Computed values

Crystal, Space group, Method, Result
triclinic Ag8AlAs7Se16, "P-1, triclinic", r2SCANh, volume 22 Å³ per atom
orthorhombic AsBiCa2O6, "Cmc21, orthorhombic", r²SCAN, energy above the hull (EAH) 0.0 meV/atom; cohesive energy 4.94 eV atom⁻¹; ρ_calc 5.20 g/cm3; DFT+SOC formation energy -2.263 eV atom⁻¹
orthorhombic Al2BiO8Sb, "Cmmm, orthorhombic", r2SCAN shifted to the HSE06 gap, refractive index in the long-wavelength limit 2.04; optical permittivity ε_opt 4.16; n at 589 nm 2.12; long-wavelength refractive-index anisotropy 0.202; birefringence at a wavelength of 589 nm 0.242; optical absorption edge at 1 μm⁻¹ (direct transitions only) 2.87 eV
orthorhombic CoCs2F6K, "Immm, orthorhombic", r2SCAN+U, E_form -2.8 eV atom⁻¹